DFT results

a (001)-oriented Sc₄TiN₄ surface (I4/m) (Sc₄TiN₄ termination above Sc₄TiN₄) was studied in DFT-r2SCAN, where its perpendicular relaxation of the outermost scandium atoms away from the slab's central plane equals -0.04 Å, its perpendicular relaxation of the outermost nitrogen atoms away from the slab's central plane equals 0.00 Å and its perpendicular relaxation of the outermost titanium atoms away from the slab's central plane equals 0.02 Å.
Within r2SCAN+U, Ba₄Mn₃PuO₁₂ (C2/m) is found to have a hole effective mass along the b axis of 2.7 m₀ and a hole effective mass mh* at 8° from [100] of 27 m₀.
HfCd (P4/nmm) was studied in DFT-PBEsol, where its electronic DOS in a window of about ±0.2 eV centered on the Fermi energy equals 0.584 states/eV per atom, its orientationally averaged unscreened plasma frequency equals 4.716 eV, its in-plane Drude plasma frequency equals 4.951 eV, its intraband plasma energy for polarisation parallel to the c axis equals 4.206 eV, its product of resistivity and electron mean free path, averaged over directions equals 13.85 10⁻¹⁶ Ω m² and its bulk resistivity × MFP, basal plane equals 12.47 10⁻¹⁶ Ω m².
Within DFT-r2SCAN, TaFeB₄ (P6/mmm) is found to have a bulk modulus of 177 GPa.
Within DFT-r2SCAN, Heusler ScNi₂Ga is found to have a formation energy of the most stable exchange antisite pair of 1.54 eV.
Within DFT-r2SCAN, TiTaNb₁₄ (Cmmm) is found to have an interband contribution to ε2 at 3 eV of 18 and an interband contribution to ε2 at 5 eV of 20.
The (120) surface of V4O7 (P-1) was studied in DFT-r2SCAN, where its E_surf equals 1.03 J/m2.
Within DFT-PBEsol, Sr_Pb× in SrPb₂Te₃ (P-3m1) (24-atom supercell, referenced to the pure elements) is found to have a formation energy of -2.74 eV.
Within DFT-r2SCAN, Mg₅Cu (C2/m) is found to have a minimum Mg–Cu interatomic distance of 2.67 Å and a Mg–Mg nearest-neighbor distance of 2.99 Å.
Within r2SCAN with spin–orbit coupling, chalcopyrite AgAlTe₂ is found to have a r2SCAN+SOC band gap of 1.59 eV. Experiment gives AgAlTe2 (I-42d) a band gap of 2.27 eV (chalcopyrite, 300 K).
The (001) surface of tetragonal BaO2 (I4/mmm) (ending in O over Ba) was studied in DFT-r2SCAN, where its perpendicular relaxation of the outermost oxygen atoms away from the slab's central plane equals 0.00 Å.
Within DFT-r2SCAN, SrGeF₆ (R-3) is found to have a magnetic moment per atom of 0.00 μB/atom.
Within r2SCAN+rVV10 shifted to the HSE06 gap, C2H6N4S (P-1) is found to have a lowest photon energy with direct absorption coefficient α_dir ≥ 1 μm⁻¹ of 5.70 eV, a calculated optical absorption onset relative to Eg of 0.09 eV, a lowest photon energy with direct absorption coefficient α_dir ≥ 10 μm⁻¹ of 6.00 eV, an α at 589 nm (direct transitions only) of 0.00 per μm and an ideal solar conversion efficiency of a 0.5 micron thick PV cell without phonon-assisted absorption of 0.0 %.
Electrons in SrHfO3 (R-3c) was studied in r2SCAN with spin–orbit coupling, where its Seebeck coefficient at room temperature and a carrier concentration of 1e+18 cm⁻³ equals -470 μV/K, its Seebeck coefficient at room temperature and a carrier concentration of 1e+19 cm⁻³ equals -280 μV/K, its Seebeck coefficient at room temperature and a carrier concentration of 1e+20 cm⁻³ equals -134 μV/K and its Seebeck coefficient at room temperature and a carrier concentration of 1e+21 cm⁻³ equals -48 μV/K.
Within r2SCAN+rVV10, Na2SnSe3 (P21/c) is found to have a calculated bandgap of 1.80 eV.
Na₂ZnGeO₄ (Pc) was studied in DFT-r2SCAN, where its theoretical density equals 3.89 g/cm3, its energy relative to competing phases equals -20 meV/atom and its energy of cohesion equals 4.25 eV atom⁻¹.
F-43m ZnSe(110) on I-42d CuGaSe2(110) was studied in r2SCAN+rVV10, where its ideal work of separation (W_sep) equals 1.07 J/m2, its shortest distance across the interface equals 2.38 Å and its dipole potential step across the interface equals -0.155 eV.
Within DFT-r2SCAN, AlTa3S6 (P63/mcm) is found to have a plasma frequency ωp of 0.43 eV, a root-mean-square Fermi velocity of 2.06 ×10⁵ m/s, a bulk resistivity × electron mean free path of 591 ×10⁻¹⁶ Ω m², a minimum plasma energy ħω_p of 0.39 eV, a largest intraband plasma frequency of 0.49 eV and a product of bulk resistivity and mean free path (ρ0λ) along the optimal axis of 464 ×10⁻¹⁶ Ω m².
Within DFT-r2SCAN, ZnCo₂Te₄ (Fd-3m) is found to have a mean on-site force constant Φii of Zn of 80 N/m, a mean on-site force constant Φii of Co of 178 N/m and a mean on-site force constant Φii of Te of 143 N/m.
IrZn₂ (Cmcm) was studied in r2SCAN+rVV10, where its theoretical density equals 13.27 g/cm3, its energy relative to competing phases equals -15 meV/atom, its energy of cohesion equals 3.94 eV atom⁻¹ and its total DOS at the Fermi energy equals 0.20 per eV per atom.
Within r2SCAN+U with independent particles and HSE06's gap, where absorption reaches 1 per μm, Mn₅O₈ (C2/m) (gap: HSE06, wavelength: 589, thickness: 50) is found to have a threshold energy hν for an absorption coefficient of 1 per micron of 2.48 eV.
Ag2V3SeS6 (Amm2) was studied in DFT-r2SCAN, where its plasma frequency ωp equals 0.37 eV, its root-mean-square Fermi velocity equals 1.81 ×10⁵ m/s, its bulk resistivity × electron mean free path equals 849 ×10⁻¹⁶ Ω m², its minimum plasma energy ħω_p equals 0.21 eV, its largest intraband plasma frequency equals 0.55 eV and its product of bulk resistivity and mean free path (ρ0λ) along the optimal axis equals 503 ×10⁻¹⁶ Ω m².
MnAl₂Cl₈ (C2/c) was studied in r2SCAN+U+rVV10, where its formation energy relative to the convex hull equals 19 meV/atom and its theoretical density equals 2.32 g/cm3.
YB₂C₂ (I4/mcm) was studied in DFT-PBEsol, where its heat of formation equals -0.49 eV atom⁻¹.
Cd4Hg3S2Se5 (R3m) was studied in DFT-HSE06, where its calculated bandgap equals 0.00 eV.
Li on Mg's site in AgMgAsO4 (I-4) was studied in r2SCAN with HSE06 band edges (remark: further charges may be stable), where its trap level Et − Ev (-/0) equals 1.58 eV and its trap depth Ec − Et (-/0) equals 1.94 eV.
Within r2SCAN+rVV10, a film of F-43m InAs(110) on P6₃/m Ba₄Ta₂O₉(10-10) is found to have an ideal work of separation (W_sep) of 0.642 J/m2, a shortest distance across the interface of 2.15 Å and a dipole potential step across the interface of 2.10 eV.
Zn₃SnSe₂Te₂ (P4/mmm) was studied in PET-OMAD-S (machine-learned potential) (remark: without LO-TO splitting), where its maximum zone-center phonon frequency (no LO-TO splitting) equals 175 cm-1.
a (110)-oriented MgHgCd₂Se₄ surface (I-42m) (Cd₂Se₂ termination above MgHgSe₂, from the bulk band edges) was studied in r2SCAN+rVV10, where its E_vac − E_CBM equals 4.93 eV.
Within DFT-r2SCAN, ScZr3N4 (Pm-3m) (spin-orbit: if heavy) is found to have a r2SCAN square-wire resistivity ρ (w = 8 nm, T = 300 K, any SOC correction included) of 20.2 micro-ohm cm.
Within r2SCAN+U+rVV10, Mo₂NCl₈ (P2/c) is found to have a magnetic moment per atom of 0.00 μB/atom.
Within GFN1-xTB (tight binding), Ge3Si3C2 (Pm) (+1% biaxial strain in the (001) plane) is found to have a cell volume per atom of 18.1 Å³/atom.